Computed values

Calculations on V_In–Se_P in indium phosphide with HSE06 hybrid DFT (remark: Se_P–v_In(+1) can rearrange into a lower defect; Se_P–v_In can rearrange into a lower defect; v_In(0) can rearrange into a lower defect; the host may rearrange around v_In(0); v_In can rearrange into a lower defect) yield a binding energy Eb (positive = bound) for (Se_P-V_In) (q = +1) from Se_P (q = +1) + V_In (q = 0) of 0.45 eV.